Simulation summary

Al6BAs7 [R3m] was studied in GGA-PBEsol, where its volume of the conventional unit cell (hexagonal axes) equals 909.3 Å³, its number of atoms in the cell equals 42 and its volume per atom equals 21.65 Å³. Within GGA-PBE, monoclinic ordered In1.5Al0.5O3 [Cm] is found to have a volume of the conventional unit cell of 267.0 Å³ and a number of atoms in the cell of 20. Within r²SCAN+rVV10, tetragonal Ac5InTe4 (actinium indium telluride) [I4/m] is found to have a volume of the conventional unit cell of 762.4 Å³ and a number of formula units Z of 2. perovskite CaCrO3 was studied in GGA-PBEsol, where its volume of the conventional unit cell (Z = 4) equals 204.0 Å³.